Calculated properties

tetragonal AlBi2Ga (space group P-4m2), (210) facet by DFT (r2SCAN) -> specific surface energy 0.48 J m⁻²
triclinic MnO6Pd (space group P1) by r²SCAN+rVV10 shifted to the HSE06 gap -> n∞ 3.03, high-frequency dielectric constant 9.20, refractive index at 589 nm 4.07, long-wavelength Δn 0.609, birefringence (λ = 589 nm) 0.988, direct absorption edge (α = 1 μm⁻¹) 1.98 eV
tetragonal CoGeNb4 (space group P4/mcc) by DFT (r2SCAN) -> Co quadrupolar coupling magnitude 46.6 MHz, highest nuclear quadrupole resonance frequency of cobalt 9.98 MHz, germanium electric field gradient (Vzz) 11.4 ×10²¹ V/m², germanium electric field gradient (EFG) asymmetry parameter 0.00, Ge quadrupolar coupling magnitude 53.9 MHz, highest nuclear quadrupole resonance frequency of germanium 8.98 MHz
Na2Se(110) (Fm-3m) grown on ScNbO4(010) (P2/c) by r²SCAN+rVV10 -> work per unit area to separate the interface into two free surfaces 0.715 J m⁻², smallest cross-interface atomic separation 2.38 angstrom, interface dipole -0.602 eV
C5H7AgO2 (space group P21/c) by r²SCAN+rVV10 -> E_form -0.30 eV per atom
orthorhombic Al5AsSb4 (space group Imm2), (100) facet, 8.6 Å thick by PBEsol+D3(BJ) -> surface ionization energy 4.86 eV
Mg2CdSe3 (space group Cc), interstitial Se, in the growth that favours it most by r²SCAN+rVV10 with HSE06 band edges -> energy of formation for net charge +2 with the electron chemical potential at the VBM 0.47 eV, energy of formation for net charge +1 with the electron chemical potential at the VBM 1.09 eV, energy of formation for net charge 0 with the electron chemical potential at the VBM 1.73 eV, energy of formation for net charge -1 with the electron chemical potential at the VBM 4.46 eV, energy of formation for net charge -2 with the electron chemical potential at the VBM 7.37 eV
rhombohedral Co4MgTi3 (space group R-3m), (11-20) facet by DFT (r2SCAN) (remark: on (11−20), N next to Co and Ti, H to Co) -> r2SCAN NH3* dissociation barrier 0.72 eV, r2SCAN transition-state energy for NH3 dissociation -0.352 eV
Ba8RhIn2 (space group C2/m) by DFT (r2SCAN) -> volume per atom 51.2 Å³/atom
orthorhombic Ta2C (tantalum hemicarbide) (space group Pbcn) by DFT (r2SCAN) -> interband ε2 at 0.5 eV 56, interband ε2 at 0.75 eV 41, interband ε2 at 1 eV 35, interband ε2 at 1.25 eV 32, interband ε2 at 1.5 eV 27, interband ε2 at 2 eV 20
rhombohedral GeSc2Se4 (space group R3m) by r²SCAN+rVV10 -> E_form -1.41 eV per atom
orthorhombic AlInS5Sr2 (space group Cmc21), electrons as charge carriers by HSE06 + spin-orbit coupling -> absolute Seebeck coefficient S(T = 300 K) at doping level N = 1e+18 cm⁻³ -368 μV/K, absolute Seebeck coefficient S(T = 300 K) at doping level N = 1e+19 cm⁻³ -182 μV/K, absolute Seebeck coefficient S(T = 300 K) at doping level N = 1e+20 cm⁻³ -75 μV/K, absolute Seebeck coefficient S(T = 300 K) at doping level N = 1e+21 cm⁻³ -51 μV/K